Simulation summary

r2SCAN meta-GGA gives YbSeO3F (P21/c) a site-resolved magnetic moment (Yb) of 0.94 μB.
r2SCAN meta-GGA predicts that PtIr2Ni (Pmm2) has a site-resolved magnetic moment (Ni) of 0.53 μB and a site-resolved magnetic moment (Pt) of 0.07 μB.
r2SCAN+rVV10 gives InCe3Rb4S8 (R-3m) a site-resolved magnetic moment (Ce) of 0.96 μB.